Calculated properties

compound & symmetry & theory & remark & result \\
\hline
Li2Ni5MnO8 & Cmcm, #63 & r2SCAN+U & - & magnetic moment per formula unit 0.00 μB \\
V3ZrS3Se5 & Cm, #8 & HSE06+D3(BJ) & another spin order may be lower & net moment per formula unit 3.55 μB \\